Simulation summary

Pd3Cu3Sn2 (space group Pmmm) by DFT-HSE06 -> density of states N(E) averaged over approximately EF ± 0.2 eV 0.340 states/eV per atom
Ir7Co (space group Fm-3m) by DFT-r2SCAN -> density of states N(E) averaged over approximately EF ± 0.2 eV 0.826 states/eV per atom, degree of spin polarisation around EF -5.90 %, Hill shear modulus 221.5 GPa, aggregate Young's modulus Y (VRH) 548.7 GPa, elastic constant C11 574.5 GPa, elastic constant C12 237.7 GPa
BaIr2Sn2 (space group I4/mmm) by DFT-HSE06 -> density of states N(E) averaged over approximately EF ± 0.2 eV 0.225 states/eV per atom
LaIrAg (space group Imma), on the lattice of LaIrCu by DFT-HSE06 -> density of states N(E) averaged over approximately EF ± 0.2 eV 0.264 states/eV per atom
IrPtNi3Al5 (110) surface (space group P4mm), t_film = 8.2 Å by DFT-r2SCAN -> density of states N(E) averaged over approximately EF ± 0.2 eV 0.436 states/eV per atom
NiGe (space group I4_1/amd) by DFT-r2SCAN -> density of states N(E) averaged over approximately EF ± 0.2 eV 0.681 states/eV per atom, Fermi velocity averaged over the Fermi surface 3.999 10⁵ m/s, Drude ħω_p (rms average over x, y and z) 5.718 eV, ab-plane unscreened plasma frequency 6.097 eV, Drude plasma frequency for light polarized along c 4.871 eV, ⟨ρλ⟩ (orientational average) 7.819 10⁻¹⁶ Ω m²
In3Se (space group Imm2), on the lattice of In3Te by HSEsol -> density of states N(E) averaged over approximately EF ± 0.2 eV 0.265 states/eV per atom, Fermi velocity averaged over the Fermi surface 9.793 10⁵ m/s
LaZnNiGe2 (100) surface (space group I-4m2), t_film = 8.3 Å by DFT-r2SCAN -> density of states N(E) averaged over approximately EF ± 0.2 eV 0.528 states/eV per atom
ordered Mo0.625W0.375 (space group Cmmm) by MS-PBEl -> density of states N(E) averaged over approximately EF ± 0.2 eV 0.470 states/eV per atom
Pt2Sn3 (space group P21/m) by DFT-PBEsol -> density of states N(E) averaged over approximately EF ± 0.2 eV 0.337 states/eV per atom, energy difference ΔE with respect to the P63/mmc phase 81.52 meV/atom
Sc5S2 (001) surface (space group C2/c), t_film = 12.4 Å by DFT-PBEsol -> density of states N(E) averaged over approximately EF ± 0.2 eV 1.222 states/eV per atom
ordered ZnIn0.5Ga0.5 (space group P4/mmm) by rVV10 (remark: doubtful: it relaxed to a cell whose proportions differ from the given one's by over 8%) -> density of states N(E) averaged over approximately EF ± 0.2 eV 0.420 states/eV per atom, Fermi velocity averaged over the Fermi surface 11.34 10⁵ m/s
Hf5Pt3 (space group P-4m2) by DFT-HSE06 -> density of states N(E) averaged over approximately EF ± 0.2 eV 0.431 states/eV per atom
Pd8AuSn2 (110) surface (space group C2/m), t_film = 7.8 Å by DFT-PBEsol -> density of states N(E) averaged over approximately EF ± 0.2 eV 0.512 states/eV per atom
Ba2MnZn2As2O2 (space group I4/mmm) by optB88-vdW -> density of states N(E) averaged over approximately EF ± 0.2 eV 0.338 states/eV per atom, degree of spin polarisation around EF -74.96 %, highest spin moment of any atom 4.122 μ_B
Ba4Ir2AuZn (space group P-6m2) by DFT-r2SCAN -> density of states N(E) averaged over approximately EF ± 0.2 eV 0.765 states/eV per atom
Hf6RuTeSe (space group P-6) by DFT (LDA) -> density of states N(E) averaged over approximately EF ± 0.2 eV 0.604 states/eV per atom
In4GeS3 (space group I4/mmm) by DFT-r2SCAN -> density of states N(E) averaged over approximately EF ± 0.2 eV 0.250 states/eV per atom
Mg2TeF2 (space group I4/mmm) by MS2 -> density of states N(E) averaged over approximately EF ± 0.2 eV 0.121 states/eV per atom
TaNi6Ga (space group P4/mmm) by LDA (VWN) -> density of states N(E) averaged over approximately EF ± 0.2 eV 0.211 states/eV per atom
PbGe3 (space group P3m1), using the SnGe3 cell parameters by DFT (LDA) -> density of states N(E) averaged over approximately EF ± 0.2 eV 0.260 states/eV per atom
W3Ru (space group Pm-3n) by OFR2 -> density of states N(E) averaged over approximately EF ± 0.2 eV 1.037 states/eV per atom
Ba2IrO4 (space group I4/mmm), (001) plane strained biaxially by +2% by MS-B86bl -> density of states N(E) averaged over approximately EF ± 0.2 eV 0.603 states/eV per atom, total energy per atom referenced to zero strain 9.228 meV/atom, average in-plane normal stress (+ tensile, − compressive) 4.558 GPa
rock salt CdO, using the CaO cell parameters by DFT-r2SCAN -> density of states N(E) averaged over approximately EF ± 0.2 eV 0.103 states/eV per atom, Hill shear modulus 44.96 GPa, aggregate Young's modulus Y (VRH) 119.3 GPa, elastic constant C11 162.3 GPa, elastic constant C12 90.80 GPa, elastic constant C44 52.39 GPa
MnNi2 (space group C2/m) by BLYP (remark: not the ground state) -> density of states N(E) averaged over approximately EF ± 0.2 eV 1.047 states/eV per atom, degree of spin polarisation around EF 5.88 %, highest spin moment of any atom 3.261 μ_B
Pb2Fe2OS2F2 (space group I4/mmm), at p = 6 GPa by PBEsol+SOC -> density of states N(E) averaged over approximately EF ± 0.2 eV 0.501 states/eV per atom, highest spin moment of any atom 3.156 μ_B, maximum absolute site-resolved orbital moment m_orb 0.046 μ_B
RbLiAuBr4 (space group Pmmm) by DFT (LDA) -> density of states N(E) averaged over approximately EF ± 0.2 eV 0.205 states/eV per atom
Pd3AgTe (010) surface (space group P2_1/m), t_film = 9.4 Å by r2SCAN+SOC -> density of states N(E) averaged over approximately EF ± 0.2 eV 0.424 states/eV per atom
MnNi6 (space group R-3m) by DFT-r2SCAN -> density of states N(E) averaged over approximately EF ± 0.2 eV 1.146 states/eV per atom, degree of spin polarisation around EF -73.49 %, highest spin moment of any atom 3.470 μ_B
Ta3Pd (100) surface (space group Cmmm), t_film = 10.3 Å by r2SCAN+SOC -> density of states N(E) averaged over approximately EF ± 0.2 eV 0.969 states/eV per atom
AuRh (space group P-6m2), on the lattice of IrRh by DFT-HSE06 -> density of states N(E) averaged over approximately EF ± 0.2 eV 0.676 states/eV per atom, degree of spin polarisation around EF -67.33 %, highest spin moment of any atom 1.210 μ_B
Sc3As2 (space group R-3m) by DFT (LDA) -> density of states N(E) averaged over approximately EF ± 0.2 eV 0.889 states/eV per atom